Calculated properties

LiCuIn$_2$Se$_4$ (I-4, no. 82); the RPA on formation and cohesion (on r²SCAN's orbitals); E$_{coh}$ (RPA): 3.18 eV/atom